Computed values

We ran r²SCAN+rVV10 on Cd2ZnTe3 (Cc) and found that its unit cell volume is 774.5 Å³ and its number of atoms in the cell is 24.
We ran r2SCAN on Ni2Ge (P-62m) and found that its conventional cell volume (9 atoms) is 105.0 Å³ and its volume per atom is 11.67 Å³.
When LaCuOSe (P4/nmm) is calculated with r²SCAN+rVV10, the unit-cell volume (Z = 2) is 142.7 Å³.
When Ca3Mg3Zn8 (Immm) is calculated with r2SCAN, the unit-cell volume is 562.0 Å³ and the number of formula units Z is 2.